DFT results

trigonal Pb$_{2}$(BO$_{3}$)Br (P321), gap: own, wavelength: 589, thickness: 500 / r2SCAN with independent particles and r2SCAN's gap, at long wavelengths / long-wave refractive index by independent particles: 2.06 / long-wave birefringence by independent particles: 0.022